{"compound": "LaHfF7", "space_group": "P21", "method": "r²SCAN", "highest LO frequency of the IR-active modes [1/cm]": 632}
{"compound": "ScI3", "space_group": "R-3", "method": "r²SCAN and r²SCAN+rVV10", "highest LO frequency of the IR-active modes [1/cm]": 274}
{"compound": "Zr(SO4)2", "space_group": "Pnma", "method": "r²SCAN", "highest LO frequency of the IR-active modes [1/cm]": 1359}
{"compound": "Te2SO7", "space_group": "Pmn21", "method": "r²SCAN and r²SCAN+rVV10", "highest LO frequency of the IR-active modes [1/cm]": 1228}
{"compound": "CoMn2SiO4", "space_group": "Cm", "method": "r²SCAN+U and HSE06", "highest LO frequency of the IR-active modes [1/cm]": 951}
{"compound": "delafossite-type NbCuN2", "method": "r²SCAN", "highest LO frequency of the IR-active modes [1/cm]": 685}
{"compound": "MgZnW2N4", "space_group": "P-3m1", "method": "r²SCAN", "highest LO frequency of the IR-active modes [1/cm]": 803}
{"compound": "MoAl2O6", "space_group": "P42/mnm", "method": "r²SCAN", "highest LO frequency of the IR-active modes [1/cm]": 851}
{"compound": "RuP3O9", "space_group": "P21/c", "method": "r²SCAN and HSE06", "highest LO frequency of the IR-active modes [1/cm]": 1317}
{"compound": "Ag2BaGeSe2S2", "space_group": "C2", "method": "r²SCAN and r²SCAN+rVV10", "highest LO frequency of the IR-active modes [1/cm]": 399}
{"compound": "CdDyCsSe3", "space_group": "Cmcm", "method": "r²SCAN and r²SCAN+rVV10", "highest LO frequency of the IR-active modes [1/cm]": 222}
{"compound": "Al2VCl8", "space_group": "C2/c", "method": "r²SCAN+U+rVV10 and HSE06", "highest LO frequency of the IR-active modes [1/cm]": 575}
{"compound": "Na3NpO6H2", "space_group": "Fdd2", "method": "r²SCAN", "highest LO frequency of the IR-active modes [1/cm]": 3665}
{"compound": "matlockite PbClF", "method": "r²SCAN", "highest LO frequency of the IR-active modes [1/cm]": 352}
{"compound": "monoclinic V2MnO6", "method": "r²SCAN+U and HSE06", "highest LO frequency of the IR-active modes [1/cm]": 962}
{"compound": "Co2BiF9", "space_group": "C2", "method": "r²SCAN+U and HSE06", "highest LO frequency of the IR-active modes [1/cm]": 647}